Calculated properties

compound	symmetry	case	functional	remark	result
CaHf(BO3)2	R-3	-	DFT-r2SCAN	-	shear modulus 61.6 GPa; Young's modulus 159 GPa; Poisson ratio 0.29; density 4.97 g/cm³; hydrostatic bulk modulus 118 GPa; universal anisotropy index 1.3
BaRu2GeP	I4mm	-	PET-OMAD-S (machine-learned potential)	-	lowest optical phonon at the zone centre (negative if imaginary) 94.14 cm⁻¹
Rh$_{3}$Ni$_{2}$Fe	Cmmm	-	DFT-r2SCAN	-	magnetisation 1.16 T; spin polarisation at Fermi level -34 %
MgBiF$_{6}$	R$\bar{3}$	-	DFT-r2SCAN	-	elastic constant (C11) 44.5 GPa; elastic constant (C12) -7.1 GPa; elastic constant (C13) 21.8 GPa; elastic constant (C33) 70.7 GPa; elastic constant (C44) 40.7 GPa; elastic constant (C14) -18.4 GPa
Mg$_{3}$B$_{4}$O	R$\bar{3}$m	spin-orbit: if heavy	linear response in r²SCAN	-	electron-phonon coupling λ 0.71
Cu3NbSe2S2	Cmm2	-	DFT-r2SCAN	signs depend on the cell's orientation	second-harmonic coefficient (d31) 10.8 pm/V; second-harmonic coefficient (d32) -8.61 pm/V; second-harmonic coefficient (d33) -7.02 pm/V
InAgSeS	I2$_{1}$2$_{1}$2$_{1}$	-	r²SCAN+rVV10	-	mean Bader basin volume (Ag) 22.9 Å³; mean Bader basin volume (In) 20.0 Å³; mean Bader basin volume (Se) 32.3 Å³; mean Bader basin volume (S) 27.9 Å³
Cu$_{3}$Ba$_{2}$O$_{5}$	Cmmm	-	SevenNet-0 (machine-learned potential)	-	bulk modulus 92 GPa
Ga$_{12}$NiY$_{2}$	P4/nbm	-	DFT-r2SCAN	-	volume 17.9 Å³ per atom
Co2ZnSn	Fm-3m	-	DFT-r2SCAN	-	lattice constant a 5.955 Å; density 9.497 g/cm³; mean distance to the nearest neighbour 2.579 Å; shortest distance from Co to its first shell of neighbours 2.579 Å; longest distance from Co to its first shell of neighbours 2.579 Å
PuBaK$_{2}$F$_{8}$	I$\bar{4}$m2	-	DFT-r2SCAN	-	volume 17.5 Å³ per atom
CaMgIn4S8	R3m	-	DFT-r2SCAN	-	electron Frohlich coupling 0.668; electron polaron binding 25 meV; electron polaron mass 0.17 m_e; hole Frohlich coupling 1.85; hole polaron binding 69 meV; hole polaron mass 1.6 m_e
Sc$_{2}$Ba$_{3}$F$_{12}$	P4/mbm	-	DFT-r2SCAN	-	shear modulus 29.5 GPa; Young's modulus 77.3 GPa; Poisson ratio 0.31; density 4.83 g/cm³; hydrostatic bulk modulus 67.3 GPa; universal anisotropy index 0.18
ZnPtSrBa	R3m	-	r²SCAN+rVV10	-	electrons per atom (filled shells, Ba 5p) 6.0; band centre from the Fermi level (filled shells, Ba 5p) -14.28 eV; electrons per atom (filled shells, Pt 5d) 9.5; band centre from the Fermi level (filled shells, Pt 5d) -3.17 eV; electrons per atom (filled shells, Zn 3d) 10; band centre from the Fermi level (filled shells, Zn 3d) -7.53 eV
Ni$_{5}$FeSb	P4/mmm	-	DFT-r2SCAN	-	plasma frequency 2.43 eV; rms Fermi velocity 2.25 ×10⁵ m/s; resistivity times mean free path 22.4 ×10⁻¹⁶ Ω m²; lowest plasma frequency 1.85 eV; highest plasma frequency 2.68 eV; resistivity times mean free path along best axis 18.3 ×10⁻¹⁶ Ω m²
Cd3Se2Te	Imm2	(100) surface, 13.2 Å film	HLE17	-	surface electron affinity 5.08 eV
Zn$_{3}$Sr$_{3}$Sb$_{4}$	I$\bar{4}$3d	-	DFT-r2SCAN	-	net magnetic moment 0.00 μB per atom
BiSr$_{3}$Br$_{3}$	Pm$\bar{3}$m	-	DFT-PBEsol	-	lowest optical phonon at the zone centre (negative if imaginary) 36.23 cm⁻¹; mean electronic relative permittivity 5.332; long-wavelength refractive index (mean over directions) 2.309; birefringence (extraordinary less ordinary index) 0.000
Rh$_{3}$YC	Pm$\bar{3}$m	-	DFT-r2SCAN	-	electron phonon coupling lambda 0.12; three lowest branches share of lambda 31 %; superconducting temperature 0.00 K; superconducting temperature anisotropic 0.00 K; Sommerfeld coefficient with phonon enhancement 1.2 mJ/(K² mol of formula units); states of both spins at Fermi level 0.09 per eV per atom
K$_{3}$Bi(0001) with a hexagonal MoS$_{2}$(0001) overlayer	-	-	r²SCAN+rVV10 with HSE06 band edges	-	valence offset (film less substrate) -0.98 eV
Bi$_{2}$LaLi$_{3}$	P$\bar{3}$m1	-	DFT-r2SCAN	-	electronic permittivity 14.4; ionic permittivity 14.4; refractive index 3.79; birefringence 0.017; reflectance below the gap 0.340; electronic polarisability 28.8 Å³ per formula unit
Al$_{7}$Cu$_{2}$LaCa$_{2}$	R$\bar{3}$m	-	DFT-r2SCAN	-	interband ε2 (3 eV) 14; interband ε2 (5 eV) 6.3
Sn$_{6}$Se$_{5}$Te	P$\bar{3}$m1	-	revTPSS	doubtful: it includes the strain energy of another functional's geometry	formation energy -0.46 eV per atom
AlScCaSiO$_{6}$	P2$_{1}$/c	-	DFT-r2SCAN	-	vibrational free energy (50 K) 83 meV/atom; vibrational free energy (100 K) 83 meV/atom; vibrational free energy (200 K) 76 meV/atom; vibrational free energy (298 K) 64 meV/atom; vibrational free energy (600 K) -7 meV/atom; vibrational free energy (1000 K) -154 meV/atom